DFT results

[r²SCAN] Li₂S₃Zr in C2/m: cell volume = 432.7 Å³, number of formula units Z = 4
[rMS-RPBEl] InNi₂Pt in I4̄m2: volume of the unit cell = 111.4 Å³, number of atoms in the cell = 8, volume per atom = 13.93 Å³
[PET-MAD-S 1.6 (machine-learned potential)] In2Al3NP4 in R3m: cell volume V (hexagonal axes) = 610.3 Å³, number of atoms in the cell = 30
[GGA-PBEsol] Al₂LaO₆Sc in Imm2: volume of the unit cell = 204.2 Å³, number of atoms in the cell = 20, volume per atom = 10.21 Å³
[PET-OMat-S (machine-learned potential)] Co4PtNi4 in I4/mmm: cell volume V = 205.1 Å³, number of formula units Z = 2, volume per atom = 11.39 Å³
[HSE] BiBr₆InRb₂ in Fm3̄m: conventional cell volume = 1665 Å³, number of formula units Z = 4
[MACE-MPA-0 (machine-learned potential)] Al₄NiRu₃ in Cmmm: unit cell volume = 213.3 Å³, number of atoms in the cell = 16
[HSE] CuNb₅ in Cmmm: conventional cell volume = 202.8 Å³, number of formula units Z = 2
[r²SCAN] V2SiC in P63/mmc: volume of the unit cell (Z = 2) = 89.44 Å³, volume per atom = 11.18 Å³
[GGA-PBEsol] C₅Si₄Sn in Imm2: cell volume = 226.0 Å³, number of atoms in the cell = 20
[GGA-PBEsol] Ba2BiSbO5 in P21: volume of the conventional unit cell = 320.4 Å³, number of atoms in the cell = 18
[r²SCAN] BaBe2N2 in I4/mcm: unit cell volume = 269.0 Å³, number of formula units Z = 4
[r2SCAN+rVV10] C₁₆H₂₈CuN₄O₁₄ in P1̄: unit cell volume (Z = 1) = 532.3 Å³
[r2SCAN+U] BaO₈Ru₂ in C2/m: conventional cell volume = 360.8 Å³, number of atoms in the cell = 22, volume per atom = 16.40 Å³
[GGA-PBEsol] In₃PtZr₄ in P4/mmm: volume of the conventional unit cell (Z = 1) = 163.1 Å³, volume per atom = 20.39 Å³
[r2SCAN0] Hf₇O₁₆Ru in R3̄m: unit cell volume (hexagonal axes, Z = 3) = 763.2 Å³